DFT results

According to r²SCAN, VCo6Ge6 (No. 191) (remark: another spin order may be lower) has a magnetic moment of 8.04 μB per formula unit.

At the r²SCAN level, BaThI6 (No. 146) shows a magnetic moment of 0.00 μB per formula unit.

At the r2SCAN+U level, Y2AlCrO6 (P21/c) (remark: the magnetic order is undecided) shows a magnetic moment of 0.00 μB per formula unit.

At the r2SCAN+U level, LiFe2NbO6 (No. 146) shows a magnetic moment of 0.00 μB per formula unit.

According to r²SCAN, ScCoC2 (No. 129) has a magnetic moment of 0.00 μB per formula unit.

At the r²SCAN level, AgRhS2 (No. 166) shows a magnetic moment of 0.00 μB per formula unit.

At the GGA-PBE level, InGaCuO4 (No. 160) shows a magnetic moment of 1.01 μB per formula unit.

At the r²SCAN level, Li2RhO3 (Fddd) shows a magnetic moment of 1.00 μB per formula unit.

At the GGA-PBEsol level, rock-salt uranium nitride shows a magnetic moment of 1.1 μB per formula unit.

At the GGA-PBE level, LaOsP (P4/nmm) shows a magnetic moment of 0.00 μB per formula unit.

At the r²SCAN level, TaCo2 (No. 227) shows a magnetic moment of 3.02 μB per formula unit.

At the r2SCAN+rVV10 level, Cs3Sc8Hf4O8N8 (No. 155) shows a magnetic moment of 0.00 μB per formula unit.

At the r2SCAN+rVV10 level, Pr8O7Br8 (P-4m2) (remark: 4f moments left out) shows a magnetic moment of 0.00 μB per formula unit.

At the r2SCAN+U level, ZnNi3O4 (Pm-3m) shows a magnetic moment of 0.00 μB per formula unit.

According to r2SCAN+rVV10, lithium triborate (No. 122) has a magnetic moment of 0.00 μB per formula unit.

At the r²SCAN level, Mg5Ag8 (No. 87) shows a magnetic moment of 0.00 μB per formula unit.